compound & space group & theory & result \\
\hline
orthorhombic CsBaBr$_{3}$ & Pnma, no. 62 & hybrid DFT (HSE06) & cell volume (Z = 4) 852.2 Å³ \\
rhombohedral Cr$_{2}$GaC & R3m, no. 160 & DFT (r2SCAN) & cell volume (hexagonal axes) 136.8 Å³; number of atoms in the cell 12 \\
Cs2ZrBr6 & P-3m1 & r2SCAN+rVV10 & cell volume (Z = 1) 310.5 Å³ \\
monoclinic NbWS$_{4}$ & Cm, no. 8 & PBE+D3(BJ) & cell volume 213.4 Å³; number of formula units Z 2 \\
hexagonal Sr$_{2}$PdGa$_{3}$ & P-6m2, no. 187 & PET-MAD-S 1.6 (machine-learned potential) & cell volume (Z = 1) 150.5 Å³ \\
cubic Mn$_{2}$FeAs & F-43m, no. 216 & DFT-PBEsol & cell volume 179.1 Å³; number of formula units Z 4 \\
orthorhombic Ta$_{2}$Pb$_{2}$CGe$_{3}$ & Pmm2, no. 25 & optB86b-vdW & cell volume (8 atoms) 198.9 Å³ \\
orthorhombic GaAl$_{2}$P$_{2}$N & Imm2, no. 44 & hybrid DFT (HSE06) & cell volume (Z = 2) 200.7 Å³ \\